Simulation summary

1. Er2O4SeSi (Pbcm, no. 57), absolute temperature 600 K: DFT (r2SCAN) frequency at 50% cumulative lattice thermal conductivity 56 cm⁻¹, frequency at 90% cumulative lattice thermal conductivity 337 cm⁻¹
2. CrEr3S6 (Pnnm, no. 58), absolute temperature 300 K: DFT (r2SCAN) frequency at 50% cumulative lattice thermal conductivity 51 cm⁻¹, frequency at 90% cumulative lattice thermal conductivity 146 cm⁻¹
3. Fe4TeSe3 (Amm2), at 300 K: r²SCAN+rVV10 frequency at 50% cumulative lattice thermal conductivity 39 cm⁻¹, frequency at 90% cumulative lattice thermal conductivity 94 cm⁻¹
4. B2BaGeSe6 (P1, no. 1), absolute temperature 300 K: DFT (r2SCAN) frequency at 50% cumulative lattice thermal conductivity 33 cm⁻¹, frequency at 90% cumulative lattice thermal conductivity 98 cm⁻¹
5. CrInMgO4 (P4122, no. 91), absolute temperature 600 K: r²SCAN+U frequency at 50% cumulative lattice thermal conductivity 71 cm⁻¹, frequency at 90% cumulative lattice thermal conductivity 218 cm⁻¹
6. FMnO (P41212, no. 92), absolute temperature 300 K: r²SCAN+U frequency at 50% cumulative lattice thermal conductivity 100 cm⁻¹, frequency at 90% cumulative lattice thermal conductivity 227 cm⁻¹
7. C15 NbCr2 (Fd-3m), at 600 K: DFT (r2SCAN) frequency at 50% cumulative lattice thermal conductivity 115 cm⁻¹, frequency at 90% cumulative lattice thermal conductivity 246 cm⁻¹
8. Cs2GeS4 (C2/m, no. 12), absolute temperature 300 K: r²SCAN+rVV10 frequency at 50% cumulative lattice thermal conductivity 24 cm⁻¹, frequency at 90% cumulative lattice thermal conductivity 51 cm⁻¹
9. CrSTe (P3m1, no. 156), absolute temperature 600 K: r²SCAN+rVV10 frequency at 50% cumulative lattice thermal conductivity 43 cm⁻¹, frequency at 90% cumulative lattice thermal conductivity 82 cm⁻¹
10. O5Te2 (P21, no. 4), absolute temperature 300 K: DFT (r2SCAN) frequency at 50% cumulative lattice thermal conductivity 50 cm⁻¹, frequency at 90% cumulative lattice thermal conductivity 149 cm⁻¹
11. BiInTeO6 (P-31c), at 300 K: DFT (r2SCAN) frequency at 50% cumulative lattice thermal conductivity 55 cm⁻¹, frequency at 90% cumulative lattice thermal conductivity 254 cm⁻¹
12. SrTiN2 (P4/nmm), at 600 K: DFT (r2SCAN) frequency at 50% cumulative lattice thermal conductivity 90 cm⁻¹, frequency at 90% cumulative lattice thermal conductivity 496 cm⁻¹
13. GeLaS3 (P21/c, no. 14), absolute temperature 600 K: DFT (r2SCAN) frequency at 50% cumulative lattice thermal conductivity 34 cm⁻¹, frequency at 90% cumulative lattice thermal conductivity 82 cm⁻¹
14. BaP2S8U (P42/mbc, no. 135), absolute temperature 600 K: r²SCAN+rVV10 frequency at 50% cumulative lattice thermal conductivity 29 cm⁻¹, frequency at 90% cumulative lattice thermal conductivity 60 cm⁻¹
15. Ca3Cu2Mg2P4 (P-3m1, no. 164), absolute temperature 600 K: DFT (r2SCAN) frequency at 50% cumulative lattice thermal conductivity 83 cm⁻¹, frequency at 90% cumulative lattice thermal conductivity 171 cm⁻¹
16. half-Heusler ErPdSb, absolute temperature 300 K: DFT (r2SCAN) frequency at 50% cumulative lattice thermal conductivity 59 cm⁻¹, frequency at 90% cumulative lattice thermal conductivity 119 cm⁻¹